First-principles data

## InGa$_{3}$Al$_{2}$P$_{6}$ [C2]
MACE-MPA-0 (machine-learned potential) results
volume of the conventional unit cell (Z = 2): 522.8 Å³

## TiP$_{3}$N$_{6}$ [P2$_{1}$/c]
r2SCAN+rVV10 results
volume of the unit cell (Z = 4): 416.4 Å³